compound & space group & functional & remark & result \\
\hline
SrLaCoO4 & I4mm & DFT-r2SCAN & - & unit cell volume (14 atoms) 177.5 Å³ \\
trigonal Cs$_{3}$ScV$_{2}$O$_{8}$ & P$\bar{3}$m1 & CHGNet 0.3.0 (machine-learned potential) & - & unit cell volume 263.6 Å³; number of formula units Z 1 \\
monoclinic In$_{4}$NP$_{3}$ & Cm & r2SCAN+SOC & - & unit cell volume 365.6 Å³; number of formula units Z 2 \\
Ag3Al5 & Pmmm & DFT-PBEsol & - & unit cell volume (8 atoms) 131.1 Å³ \\
trigonal Sb$_{3}$TeS$_{2}$ & P$\bar{3}$m1 & rev-vdW-DF2 & - & unit cell volume 332.1 Å³; number of formula units Z 2 \\
monoclinic K$_{4}$Si$_{2}$AsP$_{3}$ & Cm & DFT-r2SCAN & - & unit cell volume 555.4 Å³; number of formula units Z 2 \\
Cs2TaBrCl3I2 & Fmm2 & MACE-MPA-0 (machine-learned potential) & - & unit cell volume (36 atoms) 1472 Å³ \\
wurtzite CdO & - & MACE-MPA-0 (machine-learned potential) & - & unit cell volume (Z = 2) 68.14 Å³ \\
tetragonal FeRh$_{2}$Pt & I$\bar{4}$m2 & DFT-PBEsol & - & unit cell volume (Z = 2) 108.8 Å³ \\
cubic Ta$_{3}$TiMn$_{8}$In$_{4}$ & Pm$\bar{3}$m & DFT-r2SCAN & doubtful & unit cell volume 264.2 Å³; number of formula units Z 1 \\
monoclinic Ni$_{3}$GeSi$_{2}$ & Pm & DFT (LDA) & - & unit cell volume (12 atoms) 137.4 Å³ \\
MgCu2 & Fd-3m & vdW-DF-cx & - & unit cell volume (Z = 8) 340.1 Å³; volume per atom 14.17 Å³ \\
cubic Nb$_{3}$Sb$_{2}$Te$_{5}$ & I$\bar{4}$3m & r2SCAN+rVV10 & - & unit cell volume (Z = 4) 956.4 Å³ \\
tetragonal PbIn$_{16}$Ge$_{7}$Te$_{32}$ & I$\bar{4}$ & HSEsol & - & unit cell volume (112 atoms) 3967 Å³ \\
HgCo2O4 & Fd-3m & DFT-r2SCAN & - & unit cell volume 595.3 Å³; number of atoms in the cell 56 \\
tetragonal MgHgSi$_{2}$P$_{4}$ & I$\bar{4}$ & DFT-r2SCAN & - & unit cell volume 335.8 Å³; number of formula units Z 2 \\